Compound, Symmetry, Functional, Enthalpy of formation [eV/atom]
Pd5As3, Pnma, r2SCAN+rVV10, -0.3